DFT results

PbCdBr₂I₂ (space group C2/m, No. 12) by LDA => unit cell volume (12 atoms) 401.3 Å³
CsCl-type AgSc by PET-OMat-S (machine-learned potential) => cell volume V 40.61 Å³, number of atoms in the cell 2
Cu-Ag-In compound CuAgIn (space group Cc, No. 9) by WC => unit cell volume 203.5 Å³, number of atoms in the cell 12
C₇H₆N₄Se (space group P1̄, No. 2) by r²SCAN+D3(BJ) => volume of the unit cell 385.9 Å³, number of formula units Z 2
scandium magnesium silicide (Sc₄MgSi₂) (space group P4/nmm, No. 129) by r2SCAN => cell volume (14 atoms) 291.1 Å³
Ti-Al compound Ti₃Al₅ (space group Pmmm, No. 47) by MACE-MPA-0 (machine-learned potential) => unit cell volume 127.6 Å³, number of formula units Z 1, volume per atom 15.95 Å³
bismuth scandium selenide (BiScSe₃) (space group R3m, No. 160) by vdW-DF-cx => cell volume (hexagonal axes) 387.4 Å³, number of formula units Z 3
hafnium zirconium nitride (Hf₃ZrN₂) (space group Amm2, No. 38) by PBEsol => cell volume 182.4 Å³, number of formula units Z 2
Al5Si (space group P-62m) by LDA => unit-cell volume 93.40 Å³, number of atoms in the cell 6, volume per atom 15.57 Å³
HoGaO3 (space group Pnma) by r2SCAN => unit cell volume 216.8 Å³, number of formula units Z 4, volume per atom 10.84 Å³
yttrium cobalt germanide (YCo₂Ge₂) (space group I4/mmm, No. 139) by PBEsol => unit cell volume 152.5 Å³, number of formula units Z 2
B₄C (space group Cm, No. 8) by r²SCAN+rVV10 => unit cell volume 216.0 Å³, number of atoms in the cell 30
Pd-Cd-Au-Bi compound Pd₈Cd₅Au₃Bi₂ (space group Cm, No. 8) by MACE-MPA-0 (machine-learned potential) => volume of the unit cell 664.5 Å³, number of atoms in the cell 36
niobium silicide (Nb₄Si₃) (space group C2/c, No. 15) by r2SCAN => cell volume 1331 Å³, number of formula units Z 12
neodymium copper silicide (NdCu₂Si₂) (space group I4/mmm, No. 139) by r2SCAN => unit cell volume (10 atoms) 163.7 Å³
ordered Cd₀.₅Zn₀.₅Te (space group P3m1, No. 156) by PET-OMAD-S (machine-learned potential) => volume of the conventional unit cell (4 atoms) 124.3 Å³
tetragonal zircon BiVO₄ by PBEsol => unit cell volume (Z = 4) 341.8 Å³
zirconium tin sulfide (ZrSnS₃) (space group Pnma, No. 62) by r²SCAN+rVV10 => volume of the unit cell (Z = 4) 479.6 Å³
CsNaFe₉(PO₄)₆F₂ (space group P1̄, No. 2) by r²SCAN+U => cell volume V 524.2 Å³, number of atoms in the cell 43, volume per atom 12.19 Å³
CaAu2GaGe (space group I4mm) by LDA => cell volume (10 atoms) 196.3 Å³
niobium titanium ruthenium oxide (Nb₂TiRuO₈) (space group P2/m, No. 10) by PBE => cell volume V 137.0 Å³, number of atoms in the cell 12
Li-Cd-Sn compound Li₂CdSn (space group P6̄m2, No. 187) by r2SCAN => unit cell volume 83.97 Å³, number of formula units Z 1
hafnium tin telluride (HfSn₂Te₆) (space group P3̄m1, No. 164) by rVV10 => unit-cell volume 294.8 Å³, number of formula units Z 1
Li6MgF8 (space group Fm-3m) by r2SCAN => unit cell volume 536.4 Å³, number of atoms in the cell 60